First-principles data

| Formula | Symmetry | Method | Result |
|---|---|---|---|
| TlIrHfMg | F-43m, No. 216 | DFT (r2SCAN) | volume of the unit cell 288.8 Å³; number of formula units Z 4 |
| RbP₃O₈ | P1, No. 1 | DFT (r2SCAN) | volume of the conventional unit cell (Z = 1) 229.2 Å³ |
| Ca3Mg4Cu2 | C2/m | DFT (r2SCAN) | unit-cell volume (Z = 2) 463.1 Å³ |
| CsZn₂BO₃F₂ | R32, No. 155 | r2SCAN+rVV10 | volume of the unit cell (hexagonal axes) 444.1 Å³; number of formula units Z 3 |
| NiPdCo₄ | Amm2, No. 38 | MACE-MPA-0 (machine-learned potential) | unit cell volume (12 atoms) 141.5 Å³; volume per atom 11.79 Å³ |
| Mo₂CaBaO₈ | I-4, No. 82 | DFT (r2SCAN) | conventional cell volume (24 atoms) 357.8 Å³ |
| EuLi₂GeS₄ | I-42m, No. 121 | HSEsol | conventional cell volume 320.8 Å³; number of formula units Z 2 |
| K₃SbS₃ | P2₁3, No. 198 | r2SCAN+rVV10 | conventional cell volume (28 atoms) 826.8 Å³ |
| Tl₄GeS₄ | Cc, No. 9 | r2SCAN+rVV10 | unit-cell volume 982.8 Å³; number of atoms in the cell 36 |
| cotunnite (PbCl₂) | - | DFT (LDA) | volume of the unit cell 290.8 Å³; number of atoms in the cell 12; volume per atom 24.23 Å³ |
| CaLi₂SiSe₄ | I-4, No. 82 | OFR2 | cell volume 406.5 Å³; number of formula units Z 2 |
| Zr₄O | Pm-3m, No. 221 | r2SCAN+SOC | cell volume V (5 atoms) 94.10 Å³ |